First-principles data

DFT (r2SCAN) run on NiSiTh [I41md] finished: mean Bader basin volume (Th) = 22.2 Å³, mean Bader basin volume (Ni) = 16.7 Å³, mean Bader basin volume (Si) = 19.3 Å³
DFT (r2SCAN) run on O5S2Sm2Ti2 [I4/mmm] finished: mean Bader basin volume (Sm) = 15.1 Å³, mean Bader basin volume (Ti) = 7.4 Å³, mean Bader basin volume (O) = 14.6 Å³, mean Bader basin volume (S) = 23.7 Å³
DFT (r2SCAN) run on Pd3PtSi4Y2 [P-4m2] finished: mean Bader basin volume (Y) = 15.1 Å³, mean Bader basin volume (Pd) = 20.4 Å³, mean Bader basin volume (Pt) = 22.7 Å³, mean Bader basin volume (Si) = 14.2 Å³
r2SCAN+rVV10 run on B2Hg3O6 [R-3c] finished: mean Bader basin volume (Hg) = 20.2 Å³, mean Bader basin volume (B) = 1.6 Å³, mean Bader basin volume (O) = 13.7 Å³
DFT (r2SCAN) run on Ag5AtF4 [C2/m] finished: mean Bader basin volume (Ag) = 17.9 Å³, mean Bader basin volume (At) = 31.9 Å³, mean Bader basin volume (F) = 12.2 Å³
r2SCAN+U run on CaCoO4Sn [Imma] finished: mean Bader basin volume (Ca) = 13.5 Å³, mean Bader basin volume (Co) = 10.2 Å³, mean Bader basin volume (Sn) = 10.1 Å³, mean Bader basin volume (O) = 14.6 Å³
r2SCAN+rVV10 run on C3H7CdCl2NO2 [Pna21] finished: mean Bader basin volume (N) = 12.5 Å³, mean Bader basin volume (H) = 4.5 Å³, mean Bader basin volume (Cd) = 15.1 Å³, mean Bader basin volume (C) = 7.1 Å³, mean Bader basin volume (O) = 15.1 Å³, mean Bader basin volume (Cl) = 29.3 Å³
DFT (r2SCAN) run on AlNb2Pd [P4/mmm] finished: mean Bader basin volume (Nb) = 15.9 Å³, mean Bader basin volume (Pd) = 21.8 Å³, mean Bader basin volume (Al) = 11.6 Å³
r2SCAN+rVV10 run on C16H15NO3 [P-1] finished: mean Bader basin volume (C) = 8.5 Å³, mean Bader basin volume (H) = 6.3 Å³, mean Bader basin volume (O) = 14.7 Å³, mean Bader basin volume (N) = 11.1 Å³
r2SCAN+U run on AcMoO8P2 [P-3] finished: mean Bader basin volume (Ac) = 21.1 Å³, mean Bader basin volume (Mo) = 13.1 Å³, mean Bader basin volume (P) = 2.8 Å³, mean Bader basin volume (O) = 14.9 Å³
DFT (r2SCAN) run on C3Ca3S [P1] finished: mean Bader basin volume (Ca) = 13.6 Å³, mean Bader basin volume (C) = 16.9 Å³, mean Bader basin volume (S) = 31.3 Å³
DFT (r2SCAN) run on Fe6GeMn [P-6m2] finished: mean Bader basin volume (Mn) = 11.6 Å³, mean Bader basin volume (Fe) = 11.7 Å³, mean Bader basin volume (Ge) = 15.2 Å³
DFT (r2SCAN) run on Al6Pd5Pt [Immm] finished: mean Bader basin volume (Pd) = 21.4 Å³, mean Bader basin volume (Pt) = 26.0 Å³, mean Bader basin volume (Al) = 6.3 Å³
r2SCAN+rVV10 run on KMo3S3 [P63/m] finished: mean Bader basin volume (K) = 20.3 Å³, mean Bader basin volume (Mo) = 14.0 Å³, mean Bader basin volume (S) = 27.5 Å³
DFT (r2SCAN) run on Co3P4Ru3Sc [P-6m2] finished: mean Bader basin volume (Sc) = 10.2 Å³, mean Bader basin volume (Co) = 10.6 Å³, mean Bader basin volume (Ru) = 13.8 Å³, mean Bader basin volume (P) = 13.6 Å³
r2SCAN+rVV10 run on Ac2Bi4LaTh [P2/m] finished: mean Bader basin volume (La) = 25.2 Å³, mean Bader basin volume (Ac) = 29.1 Å³, mean Bader basin volume (Th) = 27.2 Å³, mean Bader basin volume (Bi) = 47.2 Å³